- Li$_2$S$_3$Si in Cmc2$_1$: PET-MAD-S 1.6 (machine-learned potential) formation energy -1.2 eV per atom
- C$_{15}$H$_{17}$N$_5$O$_2$ in P-1: r2SCAN+rVV10 formation energy -0.1 eV per atom
- Cu$_3$NbO$_4$ in P-1: r²SCAN formation energy -1.5 eV per atom
- Ca$_3$Pd$_2$Si$_4$ in C2/m: r²SCAN formation energy -0.7 eV per atom
- Ca2PdCuAl4 in Amm2: r²SCAN formation energy -0.5 eV per atom
- C$_5$H$_7$NO in P2$_1$/c: r2SCAN+rVV10 formation energy -0.3 eV per atom
- Ag$_2$MgO$_4$Si in I-42m: RPA@r2SCAN formation energy -1.9 eV per atom
- NaHS in C2: PET-OMAD-S (machine-learned potential) formation energy -0.7 eV per atom; vs lab value: NaHS (II, R-3m): formation enthalpy = -0.817 eV/atom
- CLa$_2$Pb$_2$Y$_2$ in I4/mmm: r²SCAN formation energy -0.8 eV per atom
- Zn6Ga8Al in P-31m: r²SCAN formation energy 0.1 eV per atom
- Ga$_4$NP$_3$ in P3m1: LDA (remark: doubtful: it includes the strain energy of another functional's geometry) formation energy -0.3 eV per atom
- LiTlO in Pmmn: r²SCAN (remark: doubtful: it includes the strain energy of another functional's geometry) formation energy -1.3 eV per atom
- Sr6ZnGa2 in Immm: r²SCAN formation energy -0.2 eV per atom
- B$_6$Nb$_2$Zn in P6/mmm: PET-OMat-S (machine-learned potential) formation energy -0.3 eV per atom
- Pb2Cd2SeTe3 in Pmm2: PBEsol formation energy -0.3 eV per atom
- Au$_2$BaSn$_2$ in P4/nmm: r²SCAN formation energy -0.6 eV per atom
- Ti4GeBCP in P-6m2, 2 + 2 superlattice: PBEsol formation energy -0.9 eV per atom
- IrNb$_2$Si$_2$ in P4/mbm: r²SCAN formation energy -0.7 eV per atom
- Ba2Zn7Sn in P-4m2: PET-OMat-S (machine-learned potential) formation energy -0.2 eV per atom
- Pb2MnSi2O7Cl in P4bm: HSE06 formation energy -2.1 eV per atom
- rock-salt yttrium(III) nitride: r2SCANh formation energy -2.0 eV per atom; vs lab value: formation enthalpy = -71 kcal/mol (298 K)
- MnS$_6$Ti$_2$ in C2/m: r2SCAN+rVV10 formation energy -1.3 eV per atom
- KCuHF6 in P1: r²SCAN formation energy -1.8 eV per atom
- WPt2Cu in P4/mmm: PBEsol formation energy -0.3 eV per atom